OsSbTe in P21/c by r2SCAN -> theoretical band gap 1.0 eV
face-centered tetragonal In, +1% (110) biaxial strain by r2SCAN -> theoretical band gap 0.0 eV; vs measured: unstrained In (I4/mmm): band gap = 0 eV (a metal, no gap)
TlAlW2O8 in P-3m1 by HSE06 -> theoretical band gap 6.1 eV
ordered Ge₀.₂₅Si₀.₇₅ in Fmm2, no. 42, -1% [001] uniaxial strain by PBEsol+SOC -> theoretical band gap 0.0 eV